First-principles data

Boltzmann equation in the hybrid HSE06 run on La2Pt2O7 [Fd-3m] finished: wave-like tunneling fraction of κ_L at 300 K from the Boltzmann transport equation with HSE06 = 3.78 %, ratio of κ_L along the most conductive direction to that along the least conductive at 300 K (Boltzmann transport, HSE06) = 1.00, HSE06 Boltzmann-transport lattice thermal conductivity κ_l along the poorest-conducting direction at 300 K = 13.09 W/(m·K), mean ratio of phonon linewidth to phonon frequency at 300 K from the Boltzmann equation with HSE06 force constants = 1.50 %, HSE06 lattice thermal conductivity κ_lat at 300 K, averaged over x, y and z = 13.09 W/(m·K)